First-principles data

r2SCAN with HSE06 band edges predicts that Ge on Sn's site in SnGeO4 [Cmmm] has a trap level Et − Ev (+/0) of 0.58 eV and a trap depth Ec − Et (+/0) of 2.39 eV.
HSE06 predicts that orthorhombic GaYSr2S5 (100) [Cmc21, #36] (terminated by GaYSr2S5 over GaYSr2S5, from the bulk band edges) has a conduction band minimum below the vacuum level of 2.92 eV.
r2SCAN+U gives monoclinic copper titanate (CuTiO3) [C2/m, #12] a ΔEf of -2.23 eV/atom.
LDA predicts that AgInTe2 [R3m] has an electronic DOS in a window of about ±0.2 eV centered on the Fermi energy of 0.181 states/eV per atom, a mean Fermi velocity ⟨vF⟩ of 3.815 10⁵ m/s, an E − E(I-42d) of 52.86 meV/atom, a GH of 10.58 GPa, an E_Hill of 29.55 GPa and an isotropic Poisson ratio (VRH) of 0.397.